Calculated properties

According to HSE06, SrO2 (Immm) (at 5 GPa) has a longest Sr–neighbour distance in the first coordination sphere of 2.527 Å and a volume change of -5.357 %.

According to r2SCAN, Sr2Au (Pnnm) (+1.2% biaxial strain in the (010) plane) has a longest Sr–neighbour distance in the first coordination sphere of 3.141 Å and an εzz (z normal to the (010) plane) of -1.190 %.